DFT results

| crystal | symmetry | system | theory | remark | result |
|---|---|---|---|---|---|
| BeO | #176 | (10-10) surface plane, BeO-terminated, with Be beneath, from the bulk band edges | DFT-HSE06 | - | surface IP 8.5 eV |
| WPt2 | #63 | (001) surface plane, film thickness 11.3 Å | WC | - | work function Φ 5.4 eV |
| BaBe2Si2O7 | #31 | interstitial O | r2SCAN with HSE06 band edges | - | (-2/-1) level relative to the valence band maximum 3.51 eV; (-2/-1) level's depth below the conduction band minimum 4.13 eV |
| C13H13BrN2O4 | #2 | - | r2SCAN+rVV10 | - | n(N 2p) per atom summed over filled states 2.6; VBM-referenced center of mass of the occupied N 2p partial DOS -5.80 eV; n(Br 4p) per atom summed over filled states 5.0; VBM-referenced center of mass of the occupied Br 4p partial DOS -2.49 eV |
| Hg2As3Br | #15 | - | HSE06 + spin-orbit coupling | - | ratio of electrical conductivity to relaxation time at 900 K without doping 0.0013 ×10¹⁸ per Ω m s |
| MnPa4O10 | #87 | - | r2SCAN+U | - | thermal-conductivity-weighted median phonon mean free path Λ50 at 300 K (Boltzmann transport, r2SCAN with Hubbard U) 4.4 nm; four-phonon scattering fraction for heat-carrying modes at 300 K from the Boltzmann transport equation with r2SCAN+U 11.0 % |
| Ti4GaSi7 | #119 | - | DFT-r2SCAN | - | ωp 2.59 eV; vF,rms 3.72 ×10⁵ m/s; ρ0 × λ 29.2 ×10⁻¹⁶ Ω m²; ωp,min 1.78 eV; maximum plasma energy ħω_p 2.91 eV; product of resistivity and electron mean free path along the most favourable axis 23.5 ×10⁻¹⁶ Ω m² |
| ZnC4O4·2H2O | #15 | hole transport | r2SCAN + spin-orbit coupling | The holes are so heavy that they may hop rather than move in bands, which the calculation assumes | thermoelectric power (TEP) at 600 K with doping of 1e+18 per cubic centimetre 808 μV K⁻¹; thermoelectric power (TEP) at 600 K with doping of 1e+19 per cubic centimetre 610 μV K⁻¹; thermoelectric power (TEP) at 600 K with doping of 1e+20 per cubic centimetre 412 μV K⁻¹; thermoelectric power (TEP) at 600 K with doping of 1e+21 per cubic centimetre 214 μV K⁻¹ |
| NaTl2InCl6 | #14 | - | r2SCAN+rVV10 | - | average QTAIM charge of Na 0.88 e; average QTAIM charge of Tl 0.78 e; average QTAIM charge of In 1.76 e; average QTAIM charge of Cl -0.70 e |
| Ce2(C3H2O6)3·6H2O | #155 | - | r2SCAN+rVV10 shifted to the HSE06 gap | - | real part of the refractive index at 589 nm with the electric field perpendicular to c 1.53; nc(589 nm) 1.49 |
| Zr0.762W0.238S2 | #164 | random solid solution | r2SCAN+rVV10 | - | mixing energy 37.0 meV atom⁻¹; ΔH_mix/[x(1 − x)] 0.612 eV per shared site; net magnetic spin moment μ_spin 0.03 Bohr magnetons per atom; ρ 4.52 g cm⁻³; excess volume relative to Vegard's law 0.2 % |
| Sc2Sb2Se3S3 | #6 | - | HSE06+D3 | - | alloy formation enthalpy from the P21/m parent compounds ScSbSe3 and ScSbS3 9.877 meV atom⁻¹ |
| K2HgZn2H6 | P-1 | - | r2SCAN shifted to the HSE06 gap | - | absorption threshold for vertical transitions at α = 1 μm⁻¹ 4.05 eV; theoretical E_onset − Eg 0.46 eV; absorption threshold for vertical transitions at α = 10 μm⁻¹ 4.15 eV; optical absorption coefficient for vertical transitions at a wavelength of 589 nm 0.00 per μm; maximum theoretical PV efficiency for a 0.5-micrometer-thick absorber (direct absorption only) 0.0 % |
| Pd7Au4Cd | #2 | - | DFT-r2SCAN | - | magnetization M 0.0 Bohr magnetons per atom |
| RbBe2B2O4(BO3) | #31 | - | DFT-r2SCAN | - | max. EO coefficient rij 0.62 pm/V; maximum n³r 2.16 pm/V; maximum n³r/ε with ε along the applied field 0.42 pm/V |
| K6OSeS | #156 | superlattice, 1/1 stacking | HSE06+BSE | - | median energy of optical excitations 5.220 eV |
| NaP5 | #62 | - | DFT-r2SCAN | - | ratio of bulk modulus to shear modulus 1.82; longitudinal wave velocity 5.48 km s⁻¹; speed of sound (transverse waves) 3.09 km s⁻¹; average sound velocity 3.43 km s⁻¹; TD 370 K; minimum lattice thermal conductivity 0.85 W/(m·K) |
| CrVO4 | C2/m | - | r2SCAN+U | - | ratio of bulk modulus to shear modulus 2.16; longitudinal wave velocity 7.97 km s⁻¹; speed of sound (transverse waves) 4.26 km s⁻¹; average sound velocity 4.76 km s⁻¹; TD 631 K; minimum lattice thermal conductivity 1.8 W/(m·K) |
| MnPS3 | #12 | - | DFT-PBEsol | - | volume 20 Å^3/atom |
| Ca2TlIO6 | R3 | - | AM05 | - | softest optical mode frequency at q = 0 (negative if unstable) 63.85 cm^-1 |
| Na2MnSc2S6 | C2/m | - | DFT-r2SCAN | - | electron density-of-states effective mass 4.2 m_e; effective density of states at the conduction band edge at 300 K 2.1e+20 cm⁻³; energy separation to the next conduction band of the same spin 0.10 eV; energy offset to the CBM of the other spin channel 0.64 eV; hole effective mass 0.73 m_e; DOS effective mass m*_DOS (holes) 0.98 m_e |
| GaSi2HS | #160 | - | r2SCAN+rVV10 | - | splitting of the top two valence bands 0.00 eV |
| MnV2S4 | #12 | - | DFT-HSE06 | - | theoretical bandgap 1.1 eV |
| KLaNb6Cl18 | #146 | - | r2SCAN+rVV10 | - | distance to the convex hull 0.0 meV atom⁻¹; cohesive energy 4.53 eV per atom; ρ 3.55 g cm⁻³ |